crystal; space group; case; method; remark; result
La3SbO7; Cmcm; -; r2SCAN with the gap of HSE06, with independent particles; -; "highest principal refractive index n_max (λ → ∞) 1.99; single-oscillator energy E0 9.9 eV"
L12 AuCu3; Pm-3m; cadmium on the copper site, 1 out of 24; r²SCAN; doubtful; electronic DOS in a window of about ±0.4 eV centered on the Fermi energy 0.286 states/eV per atom
Ag2ZnP2S6; C2/c; -; r2SCAN+rVV10; -; "E_above_hull 0.0 meV atom⁻¹; cohesive energy 3.44 eV atom⁻¹; ρ 3.97 g cm⁻³"
Lu2OSeF2; R-3m; ε_biax = +2% in the (11-20) plane; GGA-PBEsol; -; volume per atom 15 Å³/atom